Crystal	Symmetry	Functional	Remark	Result
hexagonal Fe3C	P6_322, no. 182	MS0	-	total spin moment 6.42 μB/formula unit
orthorhombic TaFeAl	Imma, no. 74	r²SCAN	-	magnetic moment 0.00 μB/formula unit
orthorhombic Cs6BiTe	Amm2, no. 38	rev-vdW-DF2	-	total spin moment 0.00 μB per formula unit
monoclinic Cs3AgCu2Cl8	C2/m, no. 12	r2SCAN+U+rVV10	-	total magnetic moment 0.00 μB per formula unit
hexagonal LiIr3	P6_3/mmc, no. 194	r²SCAN	-	total magnetic moment per formula unit 0.00 μB
BaCaRuAlO6	F-43m	GGA-PBEsol	not the ground state	magnetic moment 2.62 μB/formula unit
HfPdCu	I4mm	r²SCAN	-	total magnetic moment 0.00 μB/formula unit
rhombohedral PbGeF6	R-3, no. 148	r²SCAN	-	magnetic moment 0.00 μB per formula unit
orthorhombic NbRu2CoAl2	Pmma, no. 51	GGA-PBEsol	-	total magnetic moment 0.06 μB per formula unit
NaNi2AlO6	P-31m	r2SCAN+rVV10	-	total spin moment per formula unit 0.00 μB
orthorhombic Ag8Ta7PoF48	Cmmm, no. 65	r²SCAN	the magnetic order is undecided	net magnetic moment per f.u. 1.00 μ_B
rhombohedral FeCo2Ni	R3m, no. 160	r²SCAN	another spin order may be lower	total magnetic moment per formula unit 7.21 μB
rhombohedral TiOF	R-3m, no. 166	GGA-PBE	another spin order may be lower	magnetic moment 0.99 μB per formula unit
monoclinic In3GaN4	Cm, no. 8	HSE06	-	total magnetic moment per formula unit 0.00 μB
cubic HfIrCo4	F-43m, no. 216	r²SCAN	-	net magnetic moment 7.16 μB/formula unit
monoclinic Fe2NiSi2	C2/m, no. 12	r²SCAN	-	net moment per formula unit 0.00 μB